SevenNet-l3i5 (machine-learned potential) predicts that TaVS₂ (R3̄m) (remark: doubtful: it relaxed to a cell whose proportions differ from the given one's by over 8%) has a cell volume (hexagonal axes) of 175.1 Å³, a number of formula units Z of 3 and a volume per atom of 14.59 Å³.